First-principles data

compound; symmetry; method; result
CsAuZnTe2; Cmme; PET-OMAD-S (machine-learned potential); "unit cell volume 667.5 Å³; number of formula units Z 4; volume per atom 33.38 Å³"
ScAlN2; I41/amd; PET-OMAD-S (machine-learned potential); "unit cell volume 158.0 Å³; number of formula units Z 4; volume per atom 9.873 Å³"
Na2Li2TcO4; C2/m; r2SCAN; "unit cell volume 201.8 Å³; number of formula units Z 2"
MnAl6Pb2; P-62m; WC; volume of the conventional unit cell (9 atoms) 173.3 Å³
C15 YFe2; Fd-3m; PBE; "cell volume V 383.8 Å³; number of atoms in the cell 24"
Ag6Zn3Si5Te12; R3; r2SCAN; "volume of the conventional unit cell (hexagonal axes, 78 atoms) 2255 Å³; volume per atom 28.91 Å³"
Sc2CuIn3; P3m1; PBEsol; "conventional cell volume 124.3 Å³; number of atoms in the cell 6"
In3GaAl2AsP5; Cm; HSE06; "conventional cell volume 559.1 Å³; number of atoms in the cell 24; volume per atom 23.30 Å³"